First-principles data

Formula & Symmetry & Theory & Result \\
\hline
SrRh3B2 & P6/mmm & r2SCAN meta-GGA & ε2^inter(3 eV) 11; ε2^inter(5 eV) 6.7 \\
Mg2Rh2Zn & P4/mbm & r2SCAN meta-GGA & ε2^inter(0.5 eV) 40; ε2^inter(0.75 eV) 16; ε2^inter(1 eV) 21; ε2^inter(1.25 eV) 27; ε2^inter(1.5 eV) 34; ε2^inter(2 eV) 16 \\
LaMg2Pd4Al & R-3m, no. 166 & r2SCAN meta-GGA & ε2^inter(3 eV) 7.0; ε2^inter(5 eV) 5.0 \\
La6GeS5 & C2/m & r2SCAN+rVV10 & ε2^inter(0.5 eV) 13; ε2^inter(0.75 eV) 3.6; ε2^inter(1 eV) 1.9; ε2^inter(1.25 eV) 1.4; ε2^inter(1.5 eV) 2.0; ε2^inter(2 eV) 5.4 \\